DFT results

Formula & Symmetry & System & Theory & Remark & Result \\
\hline
C4H9Br2NO2 & P212121 & - & r2SCAN+rVV10 & - & electron mass (along a) 3.8 m_e; electron mass (along b) 6.8 m_e \\
CdIn2Se4 & I-42m, no. 121 & - & r2SCAN+rVV10 & - & volume 28 Å³ per atom \\
NbIrSn & F-43m & - & HSE06 with spin–orbit coupling & - & undoped Seebeck coefficient (900 K) -308 μV/K \\
Br2ClRbSr & Cmcm, no. 63 & - & r2SCAN+rVV10 & - & energy above hull 19 meV/atom; cohesive energy 3.81 eV/atom; density 3.56 g/cm³ \\
AuPtSb & C2/m, no. 12 & - & DFT (r2SCAN) & - & volume 20 Å³ per atom \\
B2Ca2Rh5Ti & P4/mbm, no. 127 & - & DFT (r2SCAN) & - & states at the Fermi level per eV per atom of its element (Ca 3d) 0.14; states at the Fermi level per eV per atom of its element (Ti 3d) 0.51; states at the Fermi level per eV per atom of its element (Rh 4d) 0.21; states at the Fermi level per eV per atom of its element (B 2p) 0.20 \\
KPt2Se3 & R-3m, no. 166 & - & hybrid DFT (HSE06) & - & electronic permittivity 8.22; refractive index 2.87; birefringence 1.094; reflectance below the gap 0.233; electronic polarisability 25.2 Å³ per formula unit \\
YGeTaO6 & P42nm & - & SevenNet-0 (machine-learned potential) & - & volume 12 Å³ per atom \\
Im-3m K(111) grown on Fm-3m Cs2GeF6(111), lattice match 2 & - & - & r2SCAN+rVV10 & this method failed a lab check: work of separation & work of separation 0.148 J/m² \\
Sc6Ga2ON & Fm-3m & - & DFT (r2SCAN) & metallic, and in good metals electrons carry most of the heat & bulk over shear modulus 1.34; longitudinal sound speed 7.21 km/s; transverse sound speed 4.41 km/s; mean sound speed 4.87 km/s; Debye temperature 570 K; minimum lattice thermal conductivity 1.4 W/(m K) \\
AlSnV4 & Cmmm, no. 65 & - & DFT (r2SCAN) & - & permittivity at 633 nm (ε1) 15; permittivity at 633 nm (ε2) 25 \\
Cccm SrGa2Te4(110) on Fd-3m Si(111), fit 2 & - & - & r2SCAN+rVV10 & - & shortest distance across 2.44 Å \\
NiAs-type MgSe & - & at 600 K & DFT (r2SCAN) & - & lattice thermal conductivity 2.4 W/(m K); isotopically pure lattice thermal conductivity 2.4 W/(m K); lattice thermal conductivity in 100 nm grains 2.1 W/(m K); lattice thermal diffusivity 1.2 mm²/s; isochoric heat capacity 1.98 MJ/(m³ K); heat capacity weighted anharmonic linewidth percent of frequency 6.9 \\
RbZnSbTe3 & Cmcm & - & r2SCAN+rVV10 & - & calculated band gap 0.0 eV \\
CoFeTa4 & I422, no. 97 & neutral Co vacancy (VCo), 24-atom cell & DFT (r2SCAN) & - & mean outward shift of the defect site's first shell of neighbours -0.012 Å; largest shift of a host atom 0.024 Å \\
Ni12VZn3 & P4/mmm, no. 123 & - & DFT (r2SCAN) & - & resistivity times mean free path along worst axis 25.7 ×10⁻¹⁶ Ω m²; spin polarisation of current 18 % \\
film of F-43m ZnS(110) on F-43m SiGe(110), lattice match 2 & - & - & r2SCAN+rVV10 with HSE06 band edges & this method missed its lab check & valence offset (film less substrate) -2.09 eV \\
AlGaN3Sc & P6_3mc, no. 186 & - & DFT (r2SCAN) & - & lowest optical phonon at the zone centre (negative if imaginary) 63.60 cm⁻¹; mean lattice thermal conductivity at 300 K 66.58 W/(m K); lattice thermal conductivity across the c axis at 300 K 83.58 W/(m K); lattice thermal conductivity along the c axis at 300 K 32.57 W/(m K); mean lattice thermal conductivity at 300 K with a single isotope of each element 68.33 W/(m K) \\
C5Hf4Nb & R-3m, no. 166 & - & r2SCAN+D3(BJ) & - & density of states within about 0.4 eV of the Fermi level 0.194 states/eV per atom \\
Pt3Y2Zn & Fmmm, no. 69 & - & DFT (r2SCAN) & - & nearest neighbours (Pt–Zn) 2.45 Å; nearest neighbours (Y–Pt) 3.01 Å \\
C16H14O2S & P-1, no. 2 & - & r2SCAN+rVV10 & - & nearest neighbours (C–H) 1.08 Å; nearest neighbours (C–C) 1.37 Å; nearest neighbours (C–O) 1.37 Å; nearest neighbours (O–S) 1.50 Å \\
C10H10Na2O8S2 & P2_1/c, no. 14 & H vacancy (VH), site 4e at 0.32 0.24 0.87 & hybrid DFT (HSE06) & - & transition level above valence band (0/-1) 3.31 eV; transition level below conduction band (0/-1) 0.43 eV \\
MgRh4Sb2Y & R-3m, no. 166 & - & DFT (PBEsol) & - & density of states within about 0.2 eV of the Fermi level 0.546 states/eV per atom; shear modulus (Hill average) 37.55 GPa; Young's modulus (Hill average) 102.8 GPa; elastic constant C11 246.1 GPa; elastic constant C12 146.2 GPa; elastic constant C13 102.5 GPa \\
2H-MoSe2 & P63/mmc & N on Se's site, in the growth that favours it most & r2SCAN+rVV10 with HSE06 band edges & - & formation energy with Fermi level at valence band top (charge 0) 1.59 eV; formation energy with Fermi level at valence band top (charge -1) 1.86 eV \\